DFT results

Calculations on cubic LiYPdSi (space group F-43m) with GGA-PBEsol yield a cell volume (Z = 4) of 259.6 Å³ and a volume per atom of 16.23 Å³. With PET-OMAD-S (machine-learned potential), we obtain for KTaS3 (space group Pm-3m) a cell volume of 110.9 Å³ and a number of atoms in the cell of 5. Calculations on hexagonal Ta2VMn3 (space group P6_3/mmc) with r²SCAN (remark: doubtful) yield a cell volume (Z = 2) of 168.6 Å³. Calculations on rock-salt CrN (space group Fm-3m) with GGA-PBE (remark: not the ground state) yield a cell volume (Z = 4) of 71.13 Å³. Calculations on tetragonal TiGePo (space group P4/nmm) with r²SCAN yield a cell volume of 139.9 Å³ and a number of atoms in the cell of 6. Calculations on trigonal H2Mg2O3 (space group P-3m1) with r²SCAN+D3(BJ) yield a cell volume (Z = 1) of 58.18 Å³. Calculations on AgZrPd2 (space group P4/mmm) with GGA-PBEsol yield a cell volume of 66.80 Å³, a number of atoms in the cell of 4 and a volume per atom of 16.70 Å³. With PET-MAD-S 1.6 (machine-learned potential), we obtain for rhombohedral MgCdSe2 (space group R-3m) a cell volume (hexagonal axes) of 260.7 Å³ and a number of formula units Z of 3. Calculations on triclinic VRe2Se4 (space group P1) with r²SCAN yield a cell volume of 296.7 Å³, a number of formula units Z of 2 and a volume per atom of 21.19 Å³. Calculations on trigonal Ba10(PO4)6S (space group P-3) with r²SCAN yield a cell volume of 700.3 Å³ and a number of formula units Z of 1. Calculations on LiTi2As3 (space group P-4m2) with PET-OMat-S (machine-learned potential) yield a cell volume of 99.56 Å³ and a number of atoms in the cell of 6. Calculations on trigonal In2AlN3 (space group P3m1) with LAK yield a cell volume of 171.0 Å³ and a number of formula units Z of 2. With GGA-PBEsol, we obtain for monoclinic copper germanium sulfide a cell volume (Z = 4) of 434.2 Å³ and a volume per atom of 18.09 Å³. Calculations on Na2CdGeTe2Se2 (space group C2) with optPBE-vdW yield a cell volume of 467.3 Å³ and a number of formula units Z of 2. With BEEF-vdW, we obtain for Ru3Ni2Al5 (space group P2/m) a cell volume (Z = 1) of 130.9 Å³. Calculations on tetragonal ZrMoSb (space group I4/mmm) with r²SCAN yield a cell volume (Z = 4) of 254.4 Å³ and a volume per atom of 21.20 Å³. With GGA-PBEsol, we obtain for orthorhombic calcium titanate (space group Pnma) a cell volume (Z = 4) of 220.3 Å³. With r²SCAN, we obtain for orthorhombic Ni5Ag3 (space group Cmmm) (remark: doubtful) a cell volume (Z = 2) of 208.1 Å³. With SOGGA, we obtain for hexagonal Zn3SeTe2 (space group P6_3mc) a cell volume (12 atoms) of 309.3 Å³ and a volume per atom of 25.77 Å³. Calculations on Li6O2(O2) (space group P31) with r²SCAN yield a cell volume (Z = 3) of 258.6 Å³. With r²SCAN, we obtain for tetragonal LiMn2GaN (space group P4/mmm) a cell volume (5 atoms) of 59.85 Å³. Calculations on tetragonal TaCoAl2 (space group P4/mmm) with PET-OMat-S (machine-learned potential) yield a cell volume of 57.91 Å³ and a number of formula units Z of 1. With GGA-PBEsol, we obtain for orthorhombic Pt3Al (space group Pmmn) a cell volume (Z = 2) of 117.6 Å³. Calculations on orthorhombic RbErBeSe3 (space group Cmcm) with r²SCAN+rVV10 yield a cell volume of 635.5 Å³ and a number of atoms in the cell of 24. With r²SCAN+U, we obtain for FeV2O4 (space group I41/a) a cell volume (28 atoms) of 304.6 Å³. Calculations on tetragonal LiFe2P2 (space group I4/mmm) with GGA-PBE yield a cell volume (10 atoms) of 127.5 Å³ and a volume per atom of 12.75 Å³. Calculations on α-SnS (space group Pnma) with r²SCAN yield a cell volume of 204.2 Å³ and a number of formula units Z of 4. With r²SCAN+U, we obtain for monoclinic Cr2NbO6 (space group P2_1/c) a cell volume of 374.0 Å³ and a number of atoms in the cell of 36. With DFT-LDA, we obtain for rhombohedral CuN2 (space group R-3m) a cell volume (hexagonal axes, 9 atoms) of 77.27 Å³. With HSE, we obtain for hexagonal LiSrBi (space group P6_3/mmc) a cell volume (Z = 2) of 176.8 Å³. With r²SCAN+U, we obtain for tetragonal CaMoF6 (space group P4_2/nnm) a cell volume (32 atoms) of 580.5 Å³ and a volume per atom of 18.14 Å³. With PBE+D3(BJ), we obtain for InS (space group C2/m) a cell volume of 182.9 Å³ and a number of formula units Z of 4.